First-principles data

MgNiCoF₆ (space group P3̄1c, #163), at T = 300 K by r2SCAN+U → cubic forces at classical thermal displacements percent of harmonic 19, four phonon percent of heat carrying phonons scattering 5, tunnelling percent of conductivity 7
langasite-type Ba₃Fe₃NbSi₂O₁₄, at T = 600 K by r2SCAN+U → cubic forces at classical thermal displacements percent of harmonic 23, four phonon percent of heat carrying phonons scattering 14, tunnelling percent of conductivity 47
MgTi₂O₅ (space group Cmc2₁, #36), at T = 300 K by r²SCAN → cubic forces at classical thermal displacements percent of harmonic 14, four phonon percent of heat carrying phonons scattering 10, tunnelling percent of conductivity 12
InTe (space group R3m, #160), at T = 300 K by r2SCAN+rVV10 → cubic forces at classical thermal displacements percent of harmonic 20, four phonon percent of heat carrying phonons scattering 16, tunnelling percent of conductivity 0.00
HfFeRhAl (space group F4̄3m, #216), at T = 600 K by r²SCAN → cubic forces at classical thermal displacements percent of harmonic 15, four phonon percent of heat carrying phonons scattering 5, tunnelling percent of conductivity 1
Ag₃NbTe₂Se₂ (space group Cmm2, #35), at T = 600 K by r2SCAN+rVV10 → cubic forces at classical thermal displacements percent of harmonic 30, four phonon percent of heat carrying phonons scattering 41, tunnelling percent of conductivity 10
CaGa₄O₇ (space group C2/c, #15), at T = 600 K by r²SCAN → cubic forces at classical thermal displacements percent of harmonic 23, four phonon percent of heat carrying phonons scattering 16, tunnelling percent of conductivity 19
La₄Zr₃O₁₂ (space group P1̄, #2), at T = 300 K by r²SCAN → cubic forces at classical thermal displacements percent of harmonic 14, four phonon percent of heat carrying phonons scattering 5, tunnelling percent of conductivity 11
Ba₂YFe₃O₈ (space group P4/mmm, #123), at T = 300 K by r2SCAN+U → cubic forces at classical thermal displacements percent of harmonic 16, four phonon percent of heat carrying phonons scattering 7, tunnelling percent of conductivity 11
Li₂ThP₂ (space group P3̄m1, #164), at T = 300 K by r²SCAN → cubic forces at classical thermal displacements percent of harmonic 18, four phonon percent of heat carrying phonons scattering 4, tunnelling percent of conductivity 2
Sr₂AlO₃F (space group P4/nmm, #129), at T = 600 K by r²SCAN → cubic forces at classical thermal displacements percent of harmonic 19, four phonon percent of heat carrying phonons scattering 14, tunnelling percent of conductivity 15